La2CuAg3 in Fmmm by r²SCAN → Vzz(Cu) 5.51 ×10²¹ V/m², asymmetry parameter of the electric field gradient at Cu 0.01, unsigned quadrupole coupling constant (QCC) of Cu 29.3 MHz, highest NQR transition frequency for Cu 14.6 MHz